DFT results

At the optB88-vdW level, MoRu₂W [Pmmm, no. 47] shows a unit cell volume of 60.01 Å³ and a number of formula units Z of 1.

According to DFT-PBE, AlMg₃Ni₄Y₁₆ [R3m, no. 160] has a volume of the conventional unit cell (hexagonal axes) of 1884 Å³ and a number of atoms in the cell of 72.

At the DFT-PBE level, C₁₂InLi [P6/mmm, no. 191] (remark: doubtful: it relaxed to a cell whose proportions differ from the given one's by over 8%) shows a volume of the unit cell (Z = 1) of 173.3 Å³.

According to DFT-r2SCAN, Sc2Sn [P63/mmc] has a unit-cell volume (6 atoms) of 136.0 Å³.

At the DFT-PBEsol level, AgHfPd₆ [Amm2, no. 38] (remark: doubtful: it relaxed to a cell whose proportions differ from the given one's by over 8%) shows a conventional cell volume (48 atoms) of 732.3 Å³.

At the SevenNet-0 (machine-learned potential) level, Hg2SSe [P-4m2] shows a unit cell volume of 115.7 Å³, a number of atoms in the cell of 4 and a volume per atom of 28.93 Å³.

At the DFT (LDA) level, CuMgSr [P4/nmm, no. 129] shows a unit-cell volume of 143.0 Å³ and a number of atoms in the cell of 6.

According to DFT-PBEsol, Au₂I₂PTe₃ [Pm, no. 6] has a conventional cell volume of 225.6 Å³, a number of atoms in the cell of 8 and a volume per atom of 28.20 Å³.

According to DFT-r2SCAN, CaMgNaSbTe [P3m1, no. 156] has a volume of the conventional unit cell of 149.2 Å³ and a number of atoms in the cell of 5.

At the rVV10 level, Cu2TeI6 [R-3] shows a unit cell volume (hexagonal axes, Z = 3) of 962.6 Å³ and a volume per atom of 35.65 Å³.

At the DFT-r2SCAN level, GaAlAs2 [R3m] shows a cell volume (hexagonal axes) of 547.5 Å³ and a number of formula units Z of 6.

According to r2SCAN+SOC, SiTi₅ [Cmmm, no. 65] has a volume of the unit cell (12 atoms) of 193.4 Å³.

At the DFT-r2SCAN level, strontium copper tellurate [I4/m, no. 87] shows a cell volume V of 251.2 Å³ and a number of formula units Z of 2.

According to DFT-r2SCAN, Mg₄SnZn [P4/mmm, no. 123] has a unit-cell volume of 143.9 Å³ and a number of atoms in the cell of 6.

According to DFT-PBEsol, cubic germanium telluride has a unit-cell volume (Z = 4) of 206.5 Å³.

At the DFT-HSE06 level, NbC [Pm-3m] shows a unit cell volume (Z = 3) of 82.53 Å³.